DFT results

EuReH9 in No. 63 / r2SCAN / computed energy gap 0.64 eV
CaPbCu4O6 in No. 11, 2 + 2 superlattice / PBEsol (remark: doubtful: so small a gap may close between the k-points) / computed energy gap 0.03 eV